Simulation summary

r2SCAN predicts that B3MnV (#63) has a conventional cell volume of 160.2 Å³, a number of formula units Z of 4 and a volume per atom of 8.010 Å³. HSEsol predicts that CsSb (P3121) has a conventional cell volume of 290.5 Å³ and a number of atoms in the cell of 6.